Computed values

Compound  Symmetry  Case  Theory  Average screening-induced shift of the rhodium 3d5/2 level [eV]
Rh2TlP2  I4/mmm  element: Rh  r2SCAN meta-GGA  0.27